Calculated properties

1. InCuAu4 [#65]: DFT (PBEsol) DOS near E_F (about ±0.4 eV) 0.286 states/eV per atom, max. Γ phonon freq. (computed cell) 172.4 cm^-1